Computed values

At the PET-OMat-S (machine-learned potential) level, ordered Hf$_{0.5}$Zr$_{0.5}$ (P-6m2, hexagonal) shows a unit-cell volume of 45.80 Å³ and a number of atoms in the cell of 2.